Simulation summary

Within r²SCAN+rVV10, Al2Si2TeS (space group P2/m) is found to have a mean interatomic distance between tellurium and its 3 nearest neighbouring atoms of 2.646 angstrom and a mean interatomic distance between sulfur and its 3 nearest neighbouring atoms of 2.344 angstrom.